formula; symmetry; case; functional; remark; result
indium gallium selenide (InGaSe3); Cm; wavelength: 980, thickness: 1500, diameter: 20, bias: 2, gap: HSE06, bands: hse06, shift: -0.5; a photodiode's simulation (drift-diffusion from r²SCAN+rVV10 and HSE06, with an input set by hand); with an input set by hand; "photodiode 3 dB bandwidth 2.24 GHz; quantum efficiency at a wavelength of 980 nm 82 %; bandwidth-efficiency product 1.85 GHz; saturation current density J_sat 344.4 A/cm²"
SrSCl; Cmce; wavelength: 160, thickness: 2000, diameter: 50, bias: 3, gap: HSE06, bands: semilocal; a photodiode's simulation (drift-diffusion, with HSE06's gap and AMSET on r²SCAN's bands); -; "photodiode 3 dB bandwidth 0.31 GHz; quantum efficiency at a wavelength of 160 nm 100 %; bandwidth-efficiency product 0.31 GHz; saturation current density J_sat 14.2 A/cm²"
β′-MoO3; P21/c; wavelength: 355, thickness: 2000, diameter: 50, bias: 3, gap: HSE06, bands: semilocal; a photodiode's simulation (drift-diffusion, with HSE06's gap and AMSET on r²SCAN's bands); -; "photodiode 3 dB bandwidth 2.57 GHz; quantum efficiency at a wavelength of 355 nm 100 %; bandwidth-efficiency product 2.56 GHz; saturation current density J_sat 981.0 A/cm²"
spinel CdGa2O4; Fd-3m; wavelength: 266, thickness: 1200, diameter: 40, bias: 3, gap: HSE06, bands: semilocal; a photodiode's simulation (drift-diffusion, with HSE06's gap and AMSET on r²SCAN's bands); -; "photodiode 3 dB bandwidth 21.37 GHz; quantum efficiency at a wavelength of 266 nm 100 %; bandwidth-efficiency product 21.37 GHz; saturation current density J_sat 2621.3 A/cm²"